Within MACE-MPA-0 (machine-learned potential), Hg2Zn2S3Se [P3m1] is found to have a cell volume (8 atoms) of 195.6 Å³.

Sc2TeS [#194] was studied in BEEF-vdW, where its unit cell volume equals 170.4 Å³ and its number of atoms in the cell equals 8.

Ti4C2SiSn [#187] was studied in DFT (PBEsol), where its unit cell volume equals 108.5 Å³ and its number of formula units Z equals 1.

V3FeO6 [#146] was studied in DFT (r2SCAN), where its volume of the unit cell (hexagonal axes, Z = 3) equals 299.3 Å³.

SrH2SeS [#156] was studied in r²SCAN+D4, where its unit cell volume equals 116.1 Å³ and its number of atoms in the cell equals 5.

Si2Ge [#194] was studied in PET-OMat-S (machine-learned potential), where its volume of the conventional unit cell equals 99.03 Å³, its number of formula units Z equals 2 and its volume per atom equals 16.51 Å³.

CoVSe3 [#11] was studied in optPBE-vdW, where its volume of the unit cell equals 180.3 Å³ and its number of formula units Z equals 2.

Cs3Nb2I9 [#194] was studied in r²SCAN+rVV10, where its cell volume equals 1140 Å³, its number of atoms in the cell equals 28 and its volume per atom equals 40.72 Å³.

Li2CN2 [#139] was studied in rev-vdW-DF2, where its volume of the unit cell equals 117.1 Å³ and its number of formula units Z equals 2.

Within TPSS, NaCu3O2 [#166] is found to have a unit cell volume (hexagonal axes, 18 atoms) of 267.0 Å³ and a volume per atom of 14.83 Å³.

SrBi2O6 [#162] was studied in DFT (r2SCAN), where its cell volume V equals 144.5 Å³ and its number of atoms in the cell equals 9.

Within DFT (PBEsol), ZrCd3 [#221] is found to have a unit-cell volume of 81.95 Å³ and a number of atoms in the cell of 4.

Within DFT (PBEsol), TiMoN [P3m1] is found to have a volume of the unit cell (Z = 1) of 35.89 Å³.

Within DFT (PBEsol), Fe2CoPtB2 [#42] is found to have a volume of the unit cell (24 atoms) of 229.5 Å³.

Within DFT (LDA), BaPd4O8 [#166] is found to have a unit cell volume (hexagonal axes) of 591.6 Å³ and a number of atoms in the cell of 39.

IrSbSe [#31] was studied in DFT (r2SCAN), where its cell volume V (Z = 2) equals 125.6 Å³.

Within DFT (r2SCAN), FrRb4H5 [#71] is found to have a unit cell volume (Z = 2) of 572.3 Å³ and a volume per atom of 28.61 Å³.

Hf2NbPb [P4/mmm] was studied in DFT (r2SCAN), where its unit-cell volume (Z = 1) equals 85.36 Å³.

TiO2-II [Pbcn] was studied in PET-OMat-S (machine-learned potential), where its unit-cell volume (12 atoms) equals 126.2 Å³ and its volume per atom equals 10.52 Å³.

WMoSSe3 [#26] was studied in r²SCAN+D3(BJ), where its unit cell volume (12 atoms) equals 238.8 Å³.

Within DFT (LDA), diamond-cubic Ge is found to have a cell volume of 178.7 Å³ and a number of atoms in the cell of 8.

Within DFT (PBE), Pb2ZrHfO6 [Pmm2] is found to have a unit cell volume of 147.4 Å³ and a number of formula units Z of 1.

Within vdW-DF-cx, Mg2Y3Sn [#164] is found to have a unit cell volume of 156.8 Å³ and a number of atoms in the cell of 6.

Within DFT (r2SCAN), Ti6TaRh5 [#71] is found to have a unit cell volume (24 atoms) of 360.2 Å³.

Within DFT (r2SCAN), Na4ReO5 [P-1] is found to have a cell volume of 231.8 Å³ and a number of atoms in the cell of 20.

Zr3Ti3AgIn [R3] was studied in hybrid DFT (HSE06), where its volume of the unit cell (hexagonal axes, Z = 3) equals 471.1 Å³ and its volume per atom equals 19.63 Å³.

Cu2TlSe2 [#139] was studied in DFT (PBEsol), where its volume of the unit cell equals 202.0 Å³ and its number of formula units Z equals 2.

MgPb3S3Se [#160] was studied in SevenNet-l3i5 (machine-learned potential), where its volume of the unit cell (hexagonal axes, Z = 3) equals 610.1 Å³.

Within DFT (PBEsol), TaCu3 [#59] is found to have a unit cell volume (8 atoms) of 103.2 Å³ and a volume per atom of 12.89 Å³.

Within DFT (PBEsol), Zn6S4SeTe [#156] is found to have a unit cell volume of 252.9 Å³, a number of formula units Z of 1 and a volume per atom of 21.07 Å³.

Na2MgCoF6 [#146] was studied in MACE-MPA-0 (machine-learned potential), where its volume of the conventional unit cell (hexagonal axes) equals 371.0 Å³ and its number of formula units Z equals 3.

Within DFT (PBEsol), Pd2GeSb [#26] is found to have a unit cell volume of 143.9 Å³ and a number of atoms in the cell of 8.